Calculated properties

Calculations on CsGaTe2 in P-1 with r2SCAN meta-GGA yield a unit cell volume (8 atoms) of 340.0 Å³ and a volume per atom of 42.50 Å³. Calculations on double perovskite Ba2NdNbO6 with DFT (PBE) yield a cell volume V (20 atoms) of 320.7 Å³. Calculations on the sodium ruthenium hydride Na3RuH7 in Imm2 with r2SCAN meta-GGA yield a conventional cell volume of 221.1 Å³, a number of atoms in the cell of 22 and a volume per atom of 10.05 Å³. Calculations on InCl3 in C2/m with optB86b-vdW yield a unit cell volume (Z = 4) of 425.0 Å³. Calculations on V2CGa in R-3m with SevenNet-0 (machine-learned potential) yield a unit cell volume (hexagonal axes, 12 atoms) of 145.1 Å³. With MACE-MPA-0 (machine-learned potential), we obtain for the magnesium zinc cadmium oxide MgZn2Cd4O7 in Imm2 a unit cell volume of 415.1 Å³ and a number of formula units Z of 2. Calculations on the indium gallium aluminum arsenide InGaAlAs3 in Imm2 with revPBE+D4+SOC yield a volume of the unit cell (12 atoms) of 291.3 Å³. Calculations on LuBiO2 in R-3m with DFT (PBEsol) yield a unit cell volume (hexagonal axes, Z = 3) of 208.0 Å³.